With GGA-PBEsol, we obtain for Al3 Cu1 Ni2 (P$\bar{3}$m1, trigonal) a wavenumber of the lowest-lying optical phonon at the Brillouin zone centre (negative if imaginary) of 122.0 cm⁻¹.